Computed values

We ran DFT (r2SCAN) on trigonal CaAs2O6 (#162) (temperature: 300) and found that its κph ∥ c (300 K, BTE, r2SCAN) is 7.80 W m-1 K-1.

We ran r2SCAN+rVV10 on tetragonal TlInSe2 (I4/mcm) (temperature: 300) and found that its κph ∥ c (300 K, BTE, r2SCAN) is 1.49 W m-1 K-1.